- Ni2B on Si(110): r2SCAN with HSE06 band edges (remark: this method failed its lab check) electron Schottky barrier 0.57 eV, hole Schottky barrier 0.55 eV
- rhombohedral MgTiO3(0001) covered by cubic PtSn2(111): r2SCAN+rVV10 with HSE06 band edges (remark: this method failed a lab check: a barrier's change between two metals on one substrate) electron Schottky barrier 1.36 eV, hole Schottky barrier 3.91 eV